DFT results

With GGA-PBEsol, we obtain for Zr4Ti7MnV4 (I4mm) (remark: doubtful: the cell and its end members may not have kept one structure) a mixing enthalpy with respect to P4/mmm ZrTi2V and P4/mmm ZrMn2V of -4.237 meV per atom.